Simulation summary

According to optB88-vdW, cubic YF3 in Pm-3m, #221 has a cell volume V (4 atoms) of 82.90 Å³ and a volume per atom of 20.73 Å³.

According to PBEsol, CoAl2Ni in Cm has a cell volume V (8 atoms) of 94.60 Å³.

At the PET-OMat-S+D3(BJ) (machine-learned potential) level, S in P3221 shows a cell volume V (3 atoms) of 68.91 Å³ and a volume per atom of 22.97 Å³.

According to MEAM (force field), hcp Co in P63/mmc has a cell volume V (2 atoms) of 22.10 Å³ and a volume per atom of 11.05 Å³.

According to r2SCAN, Mn3PdP4 in P21/m has a cell volume V (Z = 2) of 206.7 Å³ and a volume per atom of 12.92 Å³.

According to PBE, tetragonal MoCoNiSi6 in I4mm, #107 has a cell volume V of 251.3 Å³ and a number of atoms in the cell of 18.

According to PBEsol, monoclinic Ag2HgGeSSe3 in Cm, #8 has a cell volume V of 398.1 Å³ and a number of atoms in the cell of 16.

According to r2SCAN, cubic Li3SrScTe4 in P-43m, #215 has a cell volume V of 308.6 Å³, a number of atoms in the cell of 9 and a volume per atom of 34.28 Å³.